Calculated properties

Crystal & Space group & experimental value & Theory & Remark & Formation energy from the elements [eV per atom] \\
\hline
BaTaO$_{2}$ & C2/m & - & LDA & doubtful: it includes the strain energy of another functional's geometry & -2.15 \\
HoAgO$_{2}$ & R$\bar{3}$m & - & r2SCAN & - & -2.52 \\
K2BaCdBi2 & Pmc21 & - & r2SCAN+rVV10 & - & -0.71 \\
Mg2CdSe2Te & Cmc21 & - & WC & doubtful: it includes the strain energy of another functional's geometry & -0.92 \\
AlB2-type VB$_{2}$ & P6/mmm & formation enthalpy = -203.76 kJ/mol, or -0.70394 eV/atom (298 K) & MS2 & - & -0.71 \\
RbTiO(AsO$_{4}$) & Pna2$_{1}$ & - & r2SCAN & - & -2.35 \\
Ti$_{2}$Mn$_{2}$Co$_{2}$AlGe & P$\bar{4}$m2 & - & PBEsol & - & -0.48 \\
In$_{4}$Se$_{3}$ & Pnnm & - & PBEsol & - & -0.40 \\
Sn3CGe2 & P-4m2 & - & MACE-MPA-0 (machine-learned potential) & - & 0.37 \\
YbPtPb$_{2}$ & P4/mmm & - & rVV10+SOC & - & -0.31 \\
Ni$_{2}$InTe & Pbcm & - & r2SCAN & - & -0.18 \\
Be$_{2}$Au & Fd$\bar{3}$m & - & PBEsol & - & -0.17 \\